DFT results

We ran MACE-MPA-0 (machine-learned potential) on monoclinic Sc₂Bi₄O₉ (space group C2/m, no. 12) and found that its conventional cell volume is 502.5 Å³ and its number of formula units Z is 2.
When V6Mo3Al2Zn (space group Immm) is calculated with GGA-PBEsol, the conventional cell volume (Z = 2) is 331.4 Å³ and the volume per atom is 13.81 Å³.
We ran HSE on orthorhombic YVO₃ and found that its conventional cell volume is 223.8 Å³ and its number of atoms in the cell is 20.
We ran PET-OMat-S (machine-learned potential) on tetragonal CaAgPb₂ (space group P4/nmm, no. 129) and found that its conventional cell volume is 218.3 Å³, its number of formula units Z is 2 and its volume per atom is 27.29 Å³.
When dolomite calcium magnesium carbonate (space group R3̄, no. 148) is calculated with r2SCAN+D3, the conventional cell volume (hexagonal axes) is 315.9 Å³ and the number of formula units Z is 3.
We ran GGA-PBEsol on ε-cobalt monosilicide and found that its conventional cell volume (Z = 4) is 85.11 Å³ and its volume per atom is 10.64 Å³.
We ran r2SCAN+rVV10 on orthorhombic Ge₈SiC (space group Imm2, no. 44) and found that its conventional cell volume is 401.9 Å³ and its number of formula units Z is 2.
We ran r²SCAN on hexagonal Sc₄SnGeC₂ (space group P6̄m2, no. 187) and found that its conventional cell volume is 139.6 Å³ and its number of formula units Z is 1.
We ran r2SCAN+U+rVV10 on triclinic FeGaCl₃ (space group P1̄, no. 2) and found that its conventional cell volume (10 atoms) is 227.2 Å³.
We ran GGA-PBEsol on orthorhombic Ba₃Sn₅ (space group Cmcm, no. 63) and found that its conventional cell volume is 1077 Å³, its number of formula units Z is 4 and its volume per atom is 33.66 Å³.
We ran DFT-LDA on rhombohedral GaSi₂Ge (space group R3m, no. 160) and found that its conventional cell volume (hexagonal axes) is 209.5 Å³, its number of formula units Z is 3 and its volume per atom is 17.46 Å³.
We ran MACE-MPA-0 (machine-learned potential) on monoclinic NiAgRu₃ (space group Cm, no. 8) and found that its conventional cell volume is 140.8 Å³ and its number of formula units Z is 2.
When tetragonal DyFe₂PaO₈ (space group I4̄m2, no. 119) is calculated with r2SCAN+U, the conventional cell volume (24 atoms) is 320.6 Å³.
When triclinic Nb₂N₂SO (space group P1̄, no. 2) is calculated with r2SCAN+D3(BJ)-ATM, the conventional cell volume is 146.4 Å³ and the number of formula units Z is 2.
We ran r²SCAN on tetragonal LiZnGaF₆ (space group P4₂nm, no. 102) and found that its conventional cell volume (Z = 2) is 193.0 Å³.
We ran SevenNet-l3i5 (machine-learned potential) on Ta2VN3 (space group R32) and found that its conventional cell volume (hexagonal axes) is 186.7 Å³, its number of formula units Z is 3 and its volume per atom is 10.37 Å³.
We ran GGA-PBEsol on tetragonal Fe₆Al₂C (space group P4/mmm, no. 123) and found that its conventional cell volume (Z = 1) is 96.95 Å³.
When Cu2As (space group P4/nmm) is calculated with r²SCAN, the conventional cell volume (6 atoms) is 83.64 Å³.
When AuBe5-type UNi₅ is calculated with r²SCAN, the conventional cell volume is 301.4 Å³ and the number of formula units Z is 4.
When orthorhombic Au₂CdPbS₂Se₂ (space group Fmm2, no. 42) is calculated with GGA-PBEsol, the conventional cell volume is 835.0 Å³, the number of formula units Z is 4 and the volume per atom is 26.09 Å³.
When LuAuSn (space group F-43m) is calculated with GGA-PBE, the conventional cell volume is 293.5 Å³ and the number of formula units Z is 4.
We ran AM05 on tetragonal Mg₃Au₂Ag (space group P4/mmm, no. 123) and found that its conventional cell volume is 104.6 Å³ and its number of atoms in the cell is 6.
When tetragonal ordered Ag₂Sb₀.₅As₀.₅ (space group P4mm, no. 99) is calculated with GGA-PBE, the conventional cell volume (6 atoms) is 122.4 Å³ and the volume per atom is 20.40 Å³.
We ran r²SCAN on monoclinic NaAgCuAuS₂ (space group P2₁/c, no. 14) and found that its conventional cell volume is 472.6 Å³ and its number of formula units Z is 4.